Simulation summary

When V3As2 (space group P4/m) is calculated with r2SCAN meta-GGA, the ΔE_hull is 1 meV/atom, the cohesive energy per atom is 4.56 eV per atom, the Fermi-level density of states is 0.43 per eV per atom, the unrenormalised electronic heat capacity coefficient is 5.10 mJ/(mol K²) and the density is 6.67 g/cm3.

When Ba8Bi5Sb (space group I-4) is calculated with r²SCAN+rVV10, the ΔE_hull is 23 meV/atom, the cohesive energy per atom is 3.57 eV per atom, the Fermi-level density of states is 1.05 per eV per atom, the unrenormalised electronic heat capacity coefficient is 34.6 mJ/(mol K²), the density is 6.38 g/cm3 and the ΔH_f (incl. SOC) is -1.212 eV per atom.

When AgCo4 (space group I4/m) (on the lattice of IrCo4) is calculated with PBEsol+DMFT, the coefficient of the T-linear term in the electronic heat capacity is 75.00 mJ/(mol K²).

When Mg2Ni4AsP3 (space group Amm2) (+1.8% shear strain between [100] and [001]) is calculated with PBEsol+DMFT, the coefficient of the T-linear term in the electronic heat capacity is 11.26 mJ/(mol K²).

We ran PBEsol+DMFT on Co5RhPt2 (space group P3m1) and found that its coefficient of the T-linear term in the electronic heat capacity is 161.20 mJ/(mol K²).

When TiTa2AlC2 (space group P63/mmc) is calculated with PBEsol+DMFT, the coefficient of the T-linear term in the electronic heat capacity is 3.540 mJ/(mol K²).

When RhNi3 (space group Pm-3m) is calculated with PBEsol+DMFT, the coefficient of the T-linear term in the electronic heat capacity is 30.756 mJ/(mol K²).

When YAgTeSe (space group P21) is calculated with r²SCAN+rVV10, the phonon entropy S_ph(50 K) is 32.4 J/(mol K), the phonon entropy S_ph(100 K) is 78.0 J/(mol K), the phonon entropy S_ph(200 K) is 138.8 J/(mol K), the phonon entropy S_ph(298 K) is 176.8 J/(mol K), the phonon entropy S_ph(600 K) is 245.6 J/(mol K) and the phonon entropy S_ph(1000 K) is 296.4 J/(mol K).

When Sr4CuRu3O12 (space group Im-3m) is calculated with r2SCAN meta-GGA, the ΔE_hull is 32 meV/atom, the cohesive energy per atom is 5.17 eV per atom, the Fermi-level density of states is 0.38 per eV per atom, the unrenormalised electronic heat capacity coefficient is 18.0 mJ/(mol K²) and the density is 6.21 g/cm3.

When VNiRhZn (space group P4mm) is calculated with r2SCAN meta-GGA, the ΔE_hull is 53 meV/atom, the cohesive energy per atom is 4.39 eV per atom, the Fermi-level density of states is 0.70 per eV per atom, the unrenormalised electronic heat capacity coefficient is 6.60 mJ/(mol K²) and the density is 9.04 g/cm3.

When RbInTe (space group Cmcm) is calculated with r²SCAN+rVV10, the ΔE_hull is 9 meV/atom, the cohesive energy per atom is 2.82 eV per atom, the Fermi-level density of states is 0.03 per eV per atom, the unrenormalised electronic heat capacity coefficient is 0.18 mJ/(mol K²), the density is 4.71 g/cm3 and the ΔH_f (incl. SOC) is -0.820 eV per atom.

We ran r²SCAN+rVV10, harmonic, at constant volume on Y10Sn3Te3 (space group P-62m) and found that its molar heat capacity at constant volume at 298 K (harmonic, r²SCAN) is 387 J/(mol K).

When Cu2As2SeS (space group Pc) (on the lattice of Au2As2SeS) is calculated with PBEsol+DMFT, the coefficient of the T-linear term in the electronic heat capacity is 1.206 mJ/(mol K²).

When Ta2NbCo6Ga3 (space group Immm) is calculated with PBEsol+DMFT, the coefficient of the T-linear term in the electronic heat capacity is 71.54 mJ/(mol K²).

We ran r²SCAN+rVV10 on Ba6AgTe2I3 (space group C2/m) and found that its ΔE_hull is 22 meV/atom, its cohesive energy per atom is 3.69 eV per atom, its Fermi-level density of states is 0.32 per eV per atom, its unrenormalised electronic heat capacity coefficient is 8.9 mJ/(mol K²), its density is 5.06 g/cm3 and its ΔH_f (incl. SOC) is -1.524 eV per atom.

When YSc3Ni8 (space group P3m1) is calculated with r2SCAN meta-GGA, the ΔE_hull is 27 meV/atom, the cohesive energy per atom is 4.88 eV per atom, the Fermi-level density of states is 0.69 per eV per atom, the unrenormalised electronic heat capacity coefficient is 19.4 mJ/(mol K²) and the density is 6.92 g/cm3.

We ran r2SCAN meta-GGA on Ba2MgIn4Al3 (space group P-4m2) and found that its ΔE_hull is 17 meV/atom, its cohesive energy per atom is 3.02 eV per atom, its Fermi-level density of states is 0.25 per eV per atom, its unrenormalised electronic heat capacity coefficient is 5.8 mJ/(mol K²) and its density is 5.13 g/cm3.

When SiTe2 (space group I-42d) is calculated with DFT (PBEsol), the lowest zone-center optical phonon frequency (negative if imaginary) is 39.44 cm-1, the isobaric heat capacity at 300 K is 69.30 J/(mol K) and the entropy at 298.15 K is 123.57 J/(mol K).

When beta-HfF4 is calculated with r2SCAN meta-GGA, the phonon entropy S_ph(50 K) is 6.5 J/(mol K), the phonon entropy S_ph(100 K) is 27.0 J/(mol K), the phonon entropy S_ph(200 K) is 72.5 J/(mol K), the phonon entropy S_ph(298 K) is 110.5 J/(mol K), the phonon entropy S_ph(600 K) is 188.5 J/(mol K) and the phonon entropy S_ph(1000 K) is 250.5 J/(mol K). In experiments on it, the standard entropy is 27 cal/(mol K) (monoclinic, 298 K).

When L12 LaPd3 is calculated with r2SCAN meta-GGA, the electron–phonon coupling constant λ is 0.13, the relative contribution of the three lowest phonon branches to λ is 39 %, the superconducting transition temperature is 0.00 K, the superconducting critical temperature T_c (anisotropic calculation) is 0.00 K, the electronic specific heat coefficient γ including electron-phonon enhancement is 2.5 mJ/(K² mol of formula units) and the D(E_F) including both spins is 0.23 per eV per atom. In the lab, LaPd3 (Pm-3m) shows a Sommerfeld coefficient of 0.28 mJ/(mol K²) (polycrystal, low-temperature specific heat).

We ran r2SCAN meta-GGA on CePd2GeSi (space group I4mm) and found that its ΔE_hull is 0.0 meV/atom, its cohesive energy per atom is 5.04 eV per atom, its Fermi-level density of states is 0.60 per eV per atom, its unrenormalised electronic heat capacity coefficient is 7.05 mJ/(mol K²) and its density is 8.20 g/cm3.

We ran r²SCAN+rVV10 on Y6PtAs2Te3 (space group C2/m) and found that its ΔE_hull is 39 meV/atom, its cohesive energy per atom is 5.46 eV per atom, its Fermi-level density of states is 0.44 per eV per atom, its unrenormalised electronic heat capacity coefficient is 12.5 mJ/(mol K²), its density is 6.51 g/cm3 and its ΔH_f (incl. SOC) is -1.641 eV per atom.

When AuAl with In on 6 of 12 Al sites is calculated with r2SCAN meta-GGA, the excess volume relative to the pure elements is -0.872 %, the formation energy (E_form) is -0.332 eV/atom and the energy above the convex hull of competing phases is 0.0054 eV/atom.

When Ti2Sn (space group P63/mmc) is calculated with PET-OMAD-S (machine-learned potential), the entropy at 298.15 K is 94.41 J/(mol K).